According to DFT (r2SCAN), potassium copper oxide (KCu3O4) (space group C2/m) has a net moment of 0.00 μB/formula unit. At the DFT (r2SCAN) level, BaLaHf2N4 (space group P4/nmm) shows a net magnetic moment of 0.00 μB per formula unit. At the HSEsol level, AgMg7Hg23BS32 (space group Cm) shows a total magnetic moment of 0.00 μB/formula unit. According to DFT (r2SCAN), strontium iron antimonide (SrFe2Sb2) (space group P-3m1) (remark: another spin order may be lower) has a magnetic moment of 6.14 μB per formula unit. At the r²SCAN+rVV10 level, half-Heusler CePdBi (remark: the magnetic order is undecided) shows a total magnetic moment per formula unit of 0.00 μB. According to MS-PBEl, lithium nickel carbide (LiNi3C) (space group Pm-3m) has a magnetic moment of 0.88 μB/formula unit. At the PBEsol+SOC level, RhCo7 intermetallic (space group Fm-3m) shows a total spin moment of 12.33 μB/formula unit. According to DFT (r2SCAN), K2ZrO3 (space group C2/m) has a net moment per formula unit of 0.00 μB. At the DFT (PBE) level, Eu2In intermetallic (space group Pnma) shows a magnetic moment of 0.00 μB/formula unit. According to r²SCAN+rVV10, GeSb2Se6 (space group P-31m) has a magnetic moment of 0.00 μB/formula unit. According to r²SCAN+D4, cadmium zirconium bromide (CdZrBr6) (space group P-31c) has a magnetic moment of 0.00 μB/formula unit. At the DFT (r2SCAN) level, K6Ta3Nb3O12(BO3)4 (space group Pmc21) shows a magnetic moment of 0.00 μB/formula unit.